Computed values

FeRhSi$_{2}$ (P4/mmm) / r²SCAN / total magnetic moment per atom: 0.3 Bohr magnetons per atom
Ca2CuSi (R3m) / r2SCAN+rVV10 / total magnetic moment per atom: 0.1 Bohr magnetons per atom
CoPt$_{2}$(001) surface (I4$_{1}$/amd), 22.9 Å film / GGA-PBEsol / total magnetic moment per atom: 0.9 Bohr magnetons per atom
NaCuCl$_{3}$ (P$\bar{1}$) / r2SCAN+U+rVV10 / total magnetic moment per atom: 0.0 Bohr magnetons per atom
Ru4Te7Se (R3) / HSE / total magnetic moment per atom: 0.0 Bohr magnetons per atom
Fe$_{2}$Co$_{3}$Pd$_{2}$ (C2/m) / r²SCAN / total magnetic moment per atom: 1.7 Bohr magnetons per atom
Ni3In (Pm-3m), +1.8% shear strain between [110] and [001] / GGA-PBEsol / total magnetic moment per atom: 0.2 Bohr magnetons per atom
RbTlFeCrVO$_{5}$(PO$_{4}$) (C2/m) / r2SCAN+U (remark: the magnetic order is undecided) / total magnetic moment per atom: 0.1 Bohr magnetons per atom
Fe2RuGa3 (P4/mmm) / r²SCAN (remark: doubtful: it relaxed to a cell whose proportions differ from the given one's by over 8%) / total magnetic moment per atom: 0.7 Bohr magnetons per atom
LaNiOs (Imma) / r²SCAN / total magnetic moment per atom: 0.0 Bohr magnetons per atom
TaV$_{2}$S$_{6}$ (P$\bar{1}$) / r2SCAN+rVV10 / total magnetic moment per atom: 0.3 Bohr magnetons per atom
Sc$_{5}$HfZn$_{6}$ (Cmmm) / r²SCAN / total magnetic moment per atom: 0.1 Bohr magnetons per atom
BaCr$_{2}$H$_{6}$ (Cmmm) / r²SCAN / total magnetic moment per atom: 0.0 Bohr magnetons per atom
Ba$_{3}$WInP$_{4}$ (P2$_{1}$/m) / r²SCAN / total magnetic moment per atom: 0.0 Bohr magnetons per atom
Ni12Ga3Sn (Im-3m) / r²SCAN / total magnetic moment per atom: 0.2 Bohr magnetons per atom
LaCuSi (I4$_{1}$md) / r²SCAN / total magnetic moment per atom: 0.0 Bohr magnetons per atom